We ran PET-OMat-S (machine-learned potential) on tetragonal Zr-Fe-In compound Zr$_2$FeIn [P4/mmm, no. 123] and found that its unit cell volume is 77.68 Å³ and its number of atoms in the cell is 4.
When orthorhombic rubidium palladium selenide Rb$_2$Pd$_3$Se$_4$ [Fmmm, no. 69] is calculated with r2SCAN meta-GGA, the unit cell volume is 989.3 Å³ and the number of atoms in the cell is 36.
We ran PET-OMat-S (machine-learned potential) on B2 NiMn and found that its unit cell volume (2 atoms) is 24.71 Å³.
When monoclinic GaAlO$_3$ [C2/m, no. 12] is calculated with MACE-MPA-0 (machine-learned potential), the unit cell volume is 207.9 Å³ and the number of atoms in the cell is 20.
We ran Stillinger-Weber (force field) on Cd2Hg2SSe2Te [C2] and found that its unit cell volume is 456.1 Å³ and its number of formula units Z is 2.
We ran rev-vdW-DF2 on trigonal In$_3$AlAs$_2$Sb$_2$ [P3m1, no. 156] and found that its unit cell volume is 246.1 Å³, its number of formula units Z is 1 and its volume per atom is 30.76 Å³.
When tetragonal Nb-Mo-Pt-Al compound NbMo$_4$Pt$_2$Al [P$\bar{4}$m2, no. 115] is calculated with SOGGA11, the unit cell volume is 125.5 Å³, the number of atoms in the cell is 8 and the volume per atom is 15.69 Å³.
When Be(NO3)F [R32] is calculated with r2SCAN+rVV10, the unit cell volume (hexagonal axes, 54 atoms) is 1027 Å³.